{"formula": "Mn2VO5", "sg": "C2/m", "case": "temperature: 300", "xc": "HSE06 hybrid DFT", "remark": "without scattering by spins", "lattice thermal conductivity in its best direction at 300 K by the Boltzmann equation in HSE06 [W/(m K)]": 2.69, "mean lattice thermal conductivity with one isotope of each element at 300 K by the Boltzmann equation in HSE06 [W/(m K)]": 2.21, "lattice thermal conductivity along a at 300 K by the Boltzmann equation in HSE06 [W/(m K)]": 2.36, "lattice thermal conductivity along b at 300 K by the Boltzmann equation in HSE06 [W/(m K)]": 2.53, "lattice thermal conductivity along c at 300 K by the Boltzmann equation in HSE06 [W/(m K)]": 1.40}
{"formula": "orthorhombic GeSi3", "sg": "Pna2_1", "xc": "HSE06 hybrid DFT", "lattice thermal conductivity in its best direction at 300 K by the Boltzmann equation in HSE06 [W/(m K)]": 68.55}